Calculated properties

Formula & Symmetry & Functional & Result \\
\hline
YRu2Ge2 & I4/mmm & DFT-PBEsol & volume of the conventional unit cell (Z = 2) 173.2 Å³; volume per atom 17.32 Å³ \\
Mn₃CoNi₂ & P4/mmm & DFT-HSE06 & cell volume 75.66 Å³; number of formula units Z 1 \\
GeN₂H₂ & Fdd2 & DFT-r2SCAN & cell volume 404.0 Å³; number of atoms in the cell 40; volume per atom 10.10 Å³ \\
Sr₈Rh₃IrO₁₆ & I4̄ & DFT-r2SCAN & cell volume (Z = 2) 771.1 Å³ \\
Ta₂FeIr₃ & Cmmm & PET-OMat-S (machine-learned potential) & volume of the unit cell 178.9 Å³; number of formula units Z 2 \\
MgLaAg₂ & P6₃/mmc & DFT-r2SCAN & unit cell volume 192.3 Å³; number of formula units Z 2 \\
Ni₂PtAgCu₄ & Pmm2 & HSE03 & volume of the conventional unit cell (Z = 1) 101.7 Å³; volume per atom 12.71 Å³ \\
NiPdBi₂ & Pmma & DFT-r2SCAN & cell volume 167.7 Å³; number of atoms in the cell 8 \\
Sr₄CrRuTc₂O₁₂ & P4/m & r2SCAN+U & unit cell volume (20 atoms) 241.2 Å³; volume per atom 12.06 Å³ \\
PtZnGe₂ & P3̄m1 & SevenNet-0 (machine-learned potential) & unit-cell volume (4 atoms) 74.98 Å³; volume per atom 18.74 Å³ \\
Ac₂AgNiO₆ & P2₁/c & r2SCAN+U & unit cell volume (Z = 2) 261.0 Å³; volume per atom 13.05 Å³ \\
Co₄HfZrSi₄ & Cmmm & revPBE & cell volume V 274.0 Å³; number of atoms in the cell 20; volume per atom 13.70 Å³ \\
MoSTe & P3m1 & PBE+D3(BJ) & volume of the conventional unit cell (12 atoms) 245.5 Å³ \\
LiLa₂AuO₂S₂ & P4̄m2 & DFT-PBEsol & unit cell volume 139.1 Å³; number of atoms in the cell 8 \\
HfO2 & Pca21 & SCAN+rVV10 & unit cell volume 129.9 Å³; number of formula units Z 4 \\
MgCdTi4O8 & F-43m & DFT-PBEsol & unit cell volume 630.1 Å³; number of formula units Z 4; volume per atom 11.25 Å³ \\